Computed values

r²SCAN predicts that Cd₃Th in P6₃/mmc, No. 194 has a volume of the conventional unit cell of 198.8 Å³, a number of atoms in the cell of 8 and a volume per atom of 24.85 Å³.